DFT results

AM05 predicts that In incorporated on the Au sublattice ($\mathrm{In_{Au}}$) in NbAu$_2$ in P6/mmm, hexagonal (1-in-18 replacement) (remark: doubtful: it includes the strain energy of another functional's geometry) has a substitutional energy of 0.7 eV.